Calculated properties

Q: What does PBEsol give for Sr2CaRuO6 (space group I4/m) (-1.6% biaxial strain in the (001) plane)?
A: The N(E) within ~0.2 eV of EF is 0.371 states/eV per atom, the spin polarisation in the vicinity of the Fermi level is 80.93 %, the largest on-site spin moment is 1.241 μB, the strain energy is 4.659 meV per atom and the avg. in-plane stress (+ = tension) is -3.421 GPa.

Task: estimate the PBEsol result for the tetragonal CoHfSi₂Zr(100) surface (space group #119) (5.7 Å thick film).
Answer: N(E) within ~0.2 eV of EF 0.907 states/eV per atom and largest on-site spin moment 0.000 μB

Task: estimate the TM result for cubic CuInNi (space group #216) (cell parameters taken from NiAuIn).
Answer: N(E) within ~0.2 eV of EF 0.562 states/eV per atom, mean magnitude of the group velocity on the Fermi surface 6.750 10⁵ m/s and largest on-site spin moment 0.000 μB

Task: estimate the HSE06 result for orthorhombic AlAs₂B₄Sb₃ (space group #44) (under uniaxial strain of +2.25% in the [001] direction, other dimensions fixed).
Answer: N(E) within ~0.2 eV of EF 0.034 states/eV per atom, strain energy 4.842 meV per atom and uniaxial stress (+ tensile, − compressive) 3.876 GPa

Q: What does r2SCAN+SOC give for tetragonal AlBa₄Mg₃ (space group #123)?
A: The N(E) within ~0.2 eV of EF is 0.809 states/eV per atom.

Q: What does r2SCAN+SOC give for Pt2Sn5 (space group R-3m)?
A: The N(E) within ~0.2 eV of EF is 0.357 states/eV per atom.

Q: What does LDA give for orthorhombic ordered Sc₃Te₀.₅Se₀.₅ (space group #38) (under biaxial strain of +2% in the (001) plane) (remark: doubtful: the average over energy may be far from the value at the Fermi level itself, and can even change the other way)?
A: The N(E) within ~0.2 eV of EF is 1.260 states/eV per atom.

Q: What does HSE06 give for cubic CuGaRhTi (space group #216) (under biaxial strain of +2.4% in the (111) plane)?
A: The N(E) within ~0.2 eV of EF is 0.621 states/eV per atom, the mean magnitude of the group velocity on the Fermi surface is 3.786 10⁵ m/s, the strain energy is 14.01 meV per atom and the avg. in-plane stress (+ = tension) is 6.782 GPa.